crystal & symmetry & case & theory & remark & result \\
\hline
HfCaO$_3$ & R-3 & - & MACE-MPA-0 (machine-learned potential) & - & elastic modulus C$_{44}$ 51.86 GPa; Poisson's ratio from the Hill-averaged bulk and shear moduli 0.302; longitudinal wave velocity of the polycrystalline aggregate 5.590 km/s; aggregate shear-wave velocity V$_S$ 2.974 km/s; Debye temperature from elastic wave velocities 412.7 K \\
Ru3ZnGe2 & Cmmm & - & r2SCAN & - & crystal density 10.56 g/cc; decomposition energy ΔE$_d$ (compound minus competing phases) 44 meV per atom; atomization energy per atom 4.86 eV atom⁻¹; DOS(E$_F$) 0.73 per eV per atom \\
AlGaAs$_2$(110) contacted by PtSi & - & - & r2SCAN with HSE06 band edges & this method failed a lab check: a barrier's change between two contacts on one III–V crystal; this method failed a lab check: a barrier's change between two nitrides or other such compounds on Si or Ge & E$_c$ − E$_F$ at the interface 0.98 eV; E$_F$ − E$_v$ at the interface 0.76 eV \\
PtPdSi4 & R-3m & - & SevenNet-0 (machine-learned potential) & - & heat of formation -0.33 eV atom⁻¹ \\
C$_4$H$_{10}$Cl$_4$MoO$_2$ & Cc & - & r2SCAN+rVV10 shifted to the HSE06 gap & - & calculated absorption edge offset above E$_g$ 0.01 eV; absorption threshold for vertical transitions at α = 10 μm⁻¹ 3.72 eV; direct-transition absorption coefficient α(589 nm) 3.4 per μm; theoretical maximum power conversion efficiency of a 0.5 μm thick solar cell from direct absorption 8.7 % \\
GaTa$_2$Zr$_2$B$_6$ & Cmmm & - & r2SCAN+rVV10 & - & work of adhesion to Cu(111) (r2SCAN+rVV10) 4.16 J m-2 \\
Rb2Na2Sn2Sb2BrCl & R3m & (10-14) surface & r2SCAN+rVV10 & may be polar & surface energy 0.43 J m-2 \\
LaV$_2$O$_9$I & Pbcm & vacancy on the O sublattice, 4d site at (0.48, 1.0, 0.25) & HSE06 & - & transition level ε(2+/+) measured from the VBM 1.85 eV; transition level ε(2+/+) measured down from the CBM 2.10 eV; transition level ε(+/0) measured from the VBM 1.91 eV; transition level ε(+/0) measured down from the CBM 2.04 eV; transition level ε(0/−) measured from the VBM 3.25 eV; transition level ε(0/−) measured down from the CBM 0.71 eV \\